Simulation summary

## tetragonal La2CoGaSb (P4/mmm)
r2SCAN+rVV10 results
La 5d partial density of states at the Fermi level per eV per La atom: 0.48
La 4f partial density of states at the Fermi level per eV per La atom: 0.059
Co 3d partial density of states at the Fermi level per eV per Co atom: 0.25
Ga 4s partial density of states at the Fermi level per eV per Ga atom: 0.010
Ga 4p partial density of states at the Fermi level per eV per Ga atom: 0.35
Sb 5s partial density of states at the Fermi level per eV per Sb atom: 0.009

## Al<sub>5</sub>Si (Cmmm, #65)
r²SCAN results
Al 3p partial density of states at the Fermi level per eV per Al atom: 0.23
Si 3p partial density of states at the Fermi level per eV per Si atom: 0.25

## FeRh<sub>2</sub>IrO<sub>8</sub> (Cmmm, #65)
r2SCAN+U results
Fe 3d partial density of states at the Fermi level per eV per Fe atom: 0.13
Rh 4d partial density of states at the Fermi level per eV per Rh atom: 0.60
Ir 5d partial density of states at the Fermi level per eV per Ir atom: 1.07
O 2p partial density of states at the Fermi level per eV per O atom: 0.30

## TaW3B4 (Pmm2)
r²SCAN results
Ta 5d partial density of states at the Fermi level per eV per Ta atom: 0.48
W 5d partial density of states at the Fermi level per eV per W atom: 0.53
B 2p partial density of states at the Fermi level per eV per B atom: 0.081

## LaCe2Pd4Si4 (Immm)
r²SCAN results
La 5d partial density of states at the Fermi level per eV per La atom: 0.67
La 4f partial density of states at the Fermi level per eV per La atom: 0.062
Ce 5d partial density of states at the Fermi level per eV per Ce atom: 0.79
Ce 4f partial density of states at the Fermi level per eV per Ce atom: 0.97
Pd 4d partial density of states at the Fermi level per eV per Pd atom: 0.27
Si 3p partial density of states at the Fermi level per eV per Si atom: 0.49

## TiFeRhGa (F-43m)
r²SCAN results
Ti 3d partial density of states at the Fermi level per eV per Ti atom: 0.037
Fe 3d partial density of states at the Fermi level per eV per Fe atom: 0.080
Rh 4d partial density of states at the Fermi level per eV per Rh atom: 0.050
Ga 4s partial density of states at the Fermi level per eV per Ga atom: 0.001
Ga 4p partial density of states at the Fermi level per eV per Ga atom: 0.021

## Nb2VSe4 (C2/m)
r²SCAN results
Nb 4d partial density of states at the Fermi level per eV per Nb atom: 0.54
V 3d partial density of states at the Fermi level per eV per V atom: 0.60
Se 4p partial density of states at the Fermi level per eV per Se atom: 0.097

## W<sub>3</sub>Si<sub>4</sub> (I4/mmm, #139)
r²SCAN results
W 5d partial density of states at the Fermi level per eV per W atom: 0.26
Si 3p partial density of states at the Fermi level per eV per Si atom: 0.045